Simulation summary

## Mo3Ca on top of amorphous Al2O3
r2SCAN with HSE06 band edges results
remark: a learned potential made the glass; doubtful
barrier height ΦBp: 5.045 eV

## crystalline ScWN2 on top of amorphous ZrO2, with 4.5 interfacial O atoms per nm²
r2SCAN with HSE06 band edges results
remark: a learned potential made the glass; doubtful
barrier height ΦBp: 3.364 eV